DFT results

At the PBEsol+DMFT at 600 K with a fixed double counting level, V2SnC MAX phase (double counting: fixed, bands: pbesol, kelvin: 600) shows a magnetic ions' share of the states at the poorer edge of the gap by DMFT, taken as 0 if there is no gap or a wide band sets it of 0.00 %.
At the PBEsol+DMFT at 600 K with a fixed double counting level, Co2BeZn [P-6m2] (double counting: fixed, bands: pbesol, kelvin: 600) shows a magnetic ions' share of the states at the poorer edge of the gap by DMFT, taken as 0 if there is no gap or a wide band sets it of 0.00 %.
According to r²SCAN+DMFT at 600 K with U = 4.5 eV and a fixed double counting, Fe7CoRh6 [R-3] (u: 4.5, double counting: fixed, bands: r2scan, kelvin: 600) has a magnetic ions' share of the states at the poorer edge of the gap by DMFT, taken as 0 if there is no gap or a wide band sets it of 0.00 %.
According to PBEsol+DMFT at 600 K with a fixed double counting, Ta5Mo6Fe [Immm] has a magnetic ions' share of the states at the poorer edge of the gap by DMFT, taken as 0 if there is no gap or a wide band sets it of 0.00 %.